According to r2SCAN+U, ordered In₀.₅Al₀.₅CrO₃ in R3 (absolute temperature 600 K) has a Λ_median of heat-carrying phonons of 43 nm, a median speed of heat-carrying phonons of 4.1 km s⁻¹ and a median τph (heat carriers) of 8.8 ps. According to r2SCAN meta-GGA, SrScO(AsO₄) in C2/c (absolute temperature 600 K) has a Λ_median of heat-carrying phonons of 2.1 nm, a median speed of heat-carrying phonons of 3.0 km s⁻¹ and a median τph (heat carriers) of 0.83 ps. At the r2SCAN meta-GGA level, BiRuSe in P21/c (at 300 K) shows a Λ_median of heat-carrying phonons of 120 nm, a median speed of heat-carrying phonons of 2.4 km s⁻¹ and a median τph (heat carriers) of 43 ps. At the r2SCAN meta-GGA level, CuMg(SeO₃)₂ in C2/m (absolute temperature 600 K) shows a Λ_median of heat-carrying phonons of 15 nm, a median speed of heat-carrying phonons of 2.6 km s⁻¹ and a median τph (heat carriers) of 5.1 ps. According to r2SCAN+rVV10, Ca3GeSe4 in Pmm2 (at 300 K) has a Λ_median of heat-carrying phonons of 7.4 nm, a median speed of heat-carrying phonons of 2.1 km s⁻¹ and a median τph (heat carriers) of 3.7 ps. According to r2SCAN meta-GGA, CuAu-ordered CuAlS₂ (absolute temperature 300 K) has a Λ_median of heat-carrying phonons of 190 nm, a median speed of heat-carrying phonons of 3.1 km s⁻¹ and a median τph (heat carriers) of 43 ps. At the r2SCAN meta-GGA level, YCuS₂ in Pnma (absolute temperature 300 K) shows a Λ_median of heat-carrying phonons of 28 nm, a median speed of heat-carrying phonons of 2.4 km s⁻¹ and a median τph (heat carriers) of 9.6 ps. At the r2SCAN meta-GGA level, RhNbO4 in P2/c (at 600 K) shows a Λ_median of heat-carrying phonons of 22 nm, a median speed of heat-carrying phonons of 3.5 km s⁻¹ and a median τph (heat carriers) of 5.2 ps. At the r2SCAN+rVV10 level, BaSb in P6̄2m (absolute temperature 300 K) shows a Λ_median of heat-carrying phonons of 27 nm, a median speed of heat-carrying phonons of 1.6 km s⁻¹ and a median τph (heat carriers) of 15 ps. At the r2SCAN meta-GGA level, monoclinic SiP₂O₇ in P2₁/c (absolute temperature 300 K) shows a Λ_median of heat-carrying phonons of 28 nm, a median speed of heat-carrying phonons of 4.0 km s⁻¹ and a median τph (heat carriers) of 6.3 ps. At the r2SCAN meta-GGA level, Li2CoSnS4 in Pc (at 300 K) shows a Λ_median of heat-carrying phonons of 100 nm, a median speed of heat-carrying phonons of 2.2 km s⁻¹ and a median τph (heat carriers) of 41 ps. At the r2SCAN+rVV10 level, DyCl3 in Cmcm (at 600 K) shows a Λ_median of heat-carrying phonons of 11 nm, a median speed of heat-carrying phonons of 2.2 km s⁻¹ and a median τph (heat carriers) of 4.8 ps. According to r2SCAN meta-GGA, MgTeO₄ in Cmmm (absolute temperature 600 K) has a Λ_median of heat-carrying phonons of 22 nm, a median speed of heat-carrying phonons of 4.0 km s⁻¹ and a median τph (heat carriers) of 5.7 ps. At the r2SCAN meta-GGA level, RhSbO₄ in P2₁/c (absolute temperature 300 K) shows a Λ_median of heat-carrying phonons of 51 nm, a median speed of heat-carrying phonons of 3.8 km s⁻¹ and a median τph (heat carriers) of 14 ps. At the r2SCAN+rVV10 level, Tl₂PdCl₆ in Fm3̄m (absolute temperature 300 K) shows a Λ_median of heat-carrying phonons of 11 nm, a median speed of heat-carrying phonons of 1.3 km s⁻¹ and a median τph (heat carriers) of 6.3 ps. At the r2SCAN meta-GGA level, Ba₂AgTaO₆ in Fm3̄m (absolute temperature 600 K) shows a Λ_median of heat-carrying phonons of 7.4 nm, a median speed of heat-carrying phonons of 2.6 km s⁻¹ and a median τph (heat carriers) of 3.2 ps.